First-principles data

r2SCAN predicts that tetragonal Ag1 Ba1 Ge1 Zn2 (I4mm) (on the lattice of BaMg2AgGe) has an average DOS within approximately ±0.2 eV of the Fermi level of 0.406 states/eV per atom, a polarization-averaged intraband plasma energy of 4.287 eV, a free-carrier plasma energy in the ab plane of 4.305 eV, a c-axis Drude plasma frequency of 4.251 eV, a directionally averaged resistivity–mean free path product of 18.48 10⁻¹⁶ Ω m² and a ρλ perpendicular to the c-axis of 17.23 10⁻¹⁶ Ω m².

r2SCAN+SOC gives Ti2Mo (I4/mmm) an average DOS within approximately ±0.2 eV of the Fermi level of 1.535 states/eV per atom and a mean Fermi speed of 2.731 10⁵ m/s.

M06-SX gives trigonal Ag2 Ge1 S1 Te2 (P3m1) an average DOS within approximately ±0.2 eV of the Fermi level of 0.439 states/eV per atom.

r2SCAN gives monoclinic Mo1 S4 Zr1 (Pm) (+1.5% biaxial strain in the (001) plane) an average DOS within approximately ±0.2 eV of the Fermi level of 0.599 states/eV per atom.